First-principles data

According to r²SCAN+rVV10 with HSE06 band edges, Al at the Mg position in SrMg2As2 (P-3m1) (at the defect's most favorable μ limit) (remark: further charges may be stable) has a formation energy with Fermi level at valence band top (charge +1) of -1.01 eV and a formation energy with Fermi level at valence band top (charge 0) of 0.91 eV.
At the r²SCAN with HSE06 band edges level, a native Dy interstitial in Dy2OS2 (P2_1/c) (at the defect's most favorable μ limit) (remark: further charges may be stable) shows a formation energy with Fermi level at valence band top (charge +3) of -0.80 eV, a formation energy with Fermi level at valence band top (charge +2) of 1.37 eV, a formation energy with Fermi level at valence band top (charge +1) of 3.92 eV, a formation energy with Fermi level at valence band top (charge 0) of 6.43 eV and a formation energy with Fermi level at valence band top (charge -1) of 10.02 eV.
At the r²SCAN+rVV10 with HSE06 band edges level, La at the Ca position in Ba2CaAl2P4 (C2/m) (at the defect's most favorable μ limit) shows a formation energy with Fermi level at valence band top (charge +1) of -0.71 eV and a formation energy with Fermi level at valence band top (charge 0) of 0.28 eV.
According to r²SCAN+rVV10 with HSE06 band edges, a Te vacancy in Mg2Cd2Te3Se (C2) (2a position (0, 0.26, 0), optimal growth conditions for forming this defect) (remark: further charges may be stable) has a formation energy with Fermi level at valence band top (charge +2) of -0.25 eV and a formation energy with Fermi level at valence band top (charge 0) of 1.96 eV.
At the r²SCAN with HSE06 band edges level, F at the O position in YBiO3 (R3c) (at the defect's most favorable μ limit) (remark: further charges may be stable) shows a formation energy with Fermi level at valence band top (charge +1) of -1.88 eV and a formation energy with Fermi level at valence band top (charge 0) of 1.32 eV.
According to r²SCAN+rVV10 with HSE06 band edges, Ca vacancy in BaCaMgSbP (Cmc21) (in the growth that favours it most) (remark: further charges may be stable) has a formation energy with Fermi level at valence band top (charge +3) of 3.61 eV, a formation energy with Fermi level at valence band top (charge +2) of 3.31 eV, a formation energy with Fermi level at valence band top (charge +1) of 4.01 eV, a formation energy with Fermi level at valence band top (charge 0) of 3.58 eV and a formation energy with Fermi level at valence band top (charge -2) of 4.03 eV.
At the r²SCAN with HSE06 band edges level, a Na vacancy in NaI3O8 (P-4) (1c position, (x, y, z) = (0.5, 0.5, 0), μ_i fixed by equilibrium with the crystal's decomposition products) shows a formation energy with Fermi level at valence band top (charge -1) of 2.76 eV.
According to r²SCAN with HSE06 band edges, O at the P position in Li4SrP2 (R-3m) (at the defect's most favorable μ limit) has a formation energy with Fermi level at valence band top (charge +1) of 0.35 eV, a formation energy with Fermi level at valence band top (charge 0) of 1.98 eV and a formation energy with Fermi level at valence band top (charge -1) of 3.68 eV.
At the r²SCAN with HSE06 band edges level, K at the Ba position in BaCl2·H2O (Pnma) (at the defect's most favorable μ limit) (remark: further charges may be stable) shows a formation energy with Fermi level at valence band top (charge 0) of 1.34 eV and a formation energy with Fermi level at valence band top (charge -1) of 2.93 eV.
According to r²SCAN+rVV10 with HSE06 band edges, Ge on the Se site in β-germanium(IV) selenide (4e (0.17, 0.02, 0.19), under optimal growth conditions for forming this defect) has a formation energy with Fermi level at valence band top (charge +2) of 0.53 eV, a formation energy with Fermi level at valence band top (charge +1) of 1.21 eV, a formation energy with Fermi level at valence band top (charge 0) of 1.37 eV, a formation energy with Fermi level at valence band top (charge -1) of 2.85 eV and a formation energy with Fermi level at valence band top (charge -2) of 4.64 eV.
According to r²SCAN with HSE06 band edges, a native O interstitial in trirutile magnesium bismuthate (μ_i fixed by the host's decomposition phases) has a formation energy with Fermi level at valence band top (charge +2) of 0.09 eV, a formation energy with Fermi level at valence band top (charge +1) of 0.90 eV and a formation energy with Fermi level at valence band top (charge 0) of 1.93 eV.
According to r²SCAN+rVV10 with HSE06 band edges, interstitial S in DyPSe3S (P-1) (in the growth that favours it most) has a formation energy with Fermi level at valence band top (charge +2) of 0.47 eV, a formation energy with Fermi level at valence band top (charge 0) of 0.87 eV and a formation energy with Fermi level at valence band top (charge -2) of 5.99 eV.
At the r²SCAN+rVV10 with HSE06 band edges level, a native Se interstitial in PtTeSe4 (C2/m) (at the defect's most favorable μ limit) (remark: further charges may be stable) shows a formation energy with Fermi level at valence band top (charge 0) of 1.16 eV and a formation energy with Fermi level at valence band top (charge -2) of 1.37 eV.
According to r²SCAN with HSE06 band edges, Ba vacancy in BaSr2GaO4F (I4/mcm) (in the growth that favours it most) has a formation energy with Fermi level at valence band top (charge +2) of 4.01 eV, a formation energy with Fermi level at valence band top (charge +1) of 4.63 eV, a formation energy with Fermi level at valence band top (charge 0) of 3.79 eV, a formation energy with Fermi level at valence band top (charge -1) of 4.38 eV and a formation energy with Fermi level at valence band top (charge -2) of 5.81 eV.
According to r²SCAN with HSE06 band edges, O vacancy in TeO3 (R-3c) (in equilibrium with the phases into which the crystal would decompose) has a formation energy with Fermi level at valence band top (charge +2) of -1.91 eV, a formation energy with Fermi level at valence band top (charge +1) of 0.05 eV, a formation energy with Fermi level at valence band top (charge 0) of 2.09 eV, a formation energy with Fermi level at valence band top (charge -1) of 4.74 eV and a formation energy with Fermi level at valence band top (charge -2) of 7.78 eV.
At the r²SCAN with HSE06 band edges level, Hf on the Cu site in Cu2HfTe3 (C2/m) (most favourable growth environment for this defect, position 4i, (x, y, z) = (0.05, 0, 0.15)) (remark: further charges may be stable) shows a formation energy with Fermi level at valence band top (charge +3) of 2.51 eV, a formation energy with Fermi level at valence band top (charge +2) of 2.32 eV and a formation energy with Fermi level at valence band top (charge +1) of 2.33 eV.